Calculated properties

Compound & Symmetry & Method & Result \\
\hline
RuPdBr6 & C2/m & r²SCAN+rVV10 & electron density-of-states effective mass 4.5 m_0; effective density of states in the conduction band at 300 K 2.4e+20 cm^-3; ΔE to next CB (same spin) 0.02 eV; valence-band hole effective mass 1.0 m_0; m*_DOS,h 4.5 m_0; effective DOS Nv (T = 300 K) 2.4e+20 cm^-3 \\
PaCa2Tl3Se6 & C2/m & r²SCAN+rVV10 & electron density-of-states effective mass 18 m_0; effective density of states in the conduction band at 300 K 2e+21 cm^-3; energy separation to the next conduction band 0.05 eV; valence-band hole effective mass 0.61 m_0; m*_DOS,h 0.68 m_0; effective DOS Nv (T = 300 K) 1.4e+19 cm^-3 \\